DFT results

Compound & Symmetry & Theory & Largest electro-optic tensor element r$_{ij}$ [pm/V] & Largest product of the cubed refractive index and the Pockels coefficient [pm/V] & Maximum electro-optic figure of merit n³r/ε (ε along the field) [pm/V] \\
\hline
PrP$_3$O$_9$·3H$_2$O & P$\bar{6}$ & DFT-r2SCAN & 0.87 & 3.38 & 0.53 \\